Calculated properties

When KTlInTiCl6 (R3) is calculated with DFT-PBEsol, the volume of the unit cell (hexagonal axes, 30 atoms) is 857.4 Å³.
We ran DFT-PBE on K2CuGa3Se6 (C2/c, no. 15) and found that its volume of the unit cell (96 atoms) is 2629 Å³.
We ran DFT-PBEsol on SrMg2Ag (P4/mmm, no. 123) and found that its volume of the unit cell is 101.5 Å³ and its number of formula units Z is 1.
We ran DFT-r2SCAN on Sr2FeTaO6 (P21/c) (remark: not the ground state) and found that its volume of the unit cell (20 atoms) is 250.3 Å³.